Computed values

ordered Ge<sub>0.5</sub>Si<sub>0.5</sub>C (space group P3m1), neutral interstitial Si (Si<sub>i</sub>), 36-atom supercell, elemental reference states; r2SCAN meta-GGA; defect formation energy: 10.74 eV
BaZrTeO6 (space group P312), neutral O vacancy, O-rich; r2SCAN meta-GGA; defect formation energy: 3.22 eV
MoSSe (space group P-6m2), neutral S vacancy (VS), 24-atom supercell, elemental reference states; PET-MAD-S 1.6+D3(BJ) (machine-learned potential); defect formation energy: 3.25 eV
ordered W<sub>0.75</sub>Mo<sub>0.25</sub>SSe (space group Pmm2), neutral Se vacancy (VSe) (next to 1 Mo and 2 W), 24-atom supercell, elemental reference states; PET-OMat-S+D3(BJ) (machine-learned potential); defect formation energy: 3.11 eV
Hg<sub>2</sub>ZnS<sub>2</sub>Se (space group P3m1), neutral Se vacancy (VSe), 24-atom supercell, elemental reference states; DFT (PBEsol) (remark: doubtful: it includes the strain energy of another functional's geometry); defect formation energy: 1.83 eV
tin monocarbide (space group P6<sub>3</sub>mc), neutral Cu in an interstitial position (Cu<sub>i</sub>), supercell of 32 atoms, under carbon-rich conditions; r2SCAN+D3(BJ) (remark: doubtful: it includes the strain energy of another functional's geometry); defect formation energy: 3.82 eV
Li<sub>5</sub>ScN<sub>2</sub>Te (space group P4/mmm), neutral interstitial Sc (Sc<sub>i</sub>), 36-atom supercell, elemental reference states; PET-OMat-S (machine-learned potential); defect formation energy: -0.33 eV
ordered Cs<sub>0.25</sub>K<sub>0.75</sub>Cl (space group Pm-3m), neutral Cl vacancy (VCl) (next to 6 K), 32-atom supercell, elemental reference states; DFT (PBE); defect formation energy: 4.44 eV
ordered Mg<sub>0.5</sub>Zn<sub>0.5</sub>O (space group Cmmm), neutral Zn vacancy (VZn), 32-atom supercell, elemental reference states; SevenNet-l3i5 (machine-learned potential); defect formation energy: 5.66 eV
YSc2InN4 (space group R3m), neutral N vacancy (next to 3 Sc and 3 Y), 32-atom cell, from the pure elements; DFT (PBE); defect formation energy: 3.66 eV
rhombohedral LaGaO3 (space group R-3c), neutral Ga vacancy, 30-atom cell, from the pure elements; DFT (PBEsol); defect formation energy: 8.87 eV
CsKO (space group F-43m), neutral K-on-Cs antisite (KCs), 48-atom supercell, elemental reference states; AM05 (remark: doubtful: it includes the strain energy of another functional's geometry); defect formation energy: -0.40 eV